compound; symmetry; functional; result
rhombohedral HfRu; R3̄m, no. 166; r2SCAN; "unit cell volume (hexagonal axes) 100.6 Å³; number of formula units Z 3"
monoclinic YScHfSe₅; C2, no. 5; r²SCAN+rVV10; "unit cell volume (Z = 20) 4218 Å³; volume per atom 26.36 Å³"
D022 TaAl₃; I4/mmm, no. 139; PET-OMat (a learned potential that was trained on PBE), at its own relaxed structure and not DFT's; unit cell volume (8 atoms) 127.9 Å³
tetragonal ordered Zn₀.₅Cd₀.₅Se; P4̄m2, no. 115; LDA; unit cell volume (4 atoms) 89.64 Å³
trigonal AgNiFeF₆; P3̄1c, no. 163; r²SCAN+U; "unit cell volume (18 atoms) 245.7 Å³; volume per atom 13.65 Å³"
monoclinic Sr₂Pd₆InSb; C2/m, no. 12; r2SCAN; "unit cell volume 454.2 Å³; number of atoms in the cell 20; volume per atom 22.71 Å³"
tetragonal CsW₂P₂; I4/mmm, no. 139; PBE; unit cell volume (10 atoms) 234.8 Å³
Y2ScInN4; Cmmm; HSE06; "unit cell volume 212.7 Å³; number of formula units Z 2"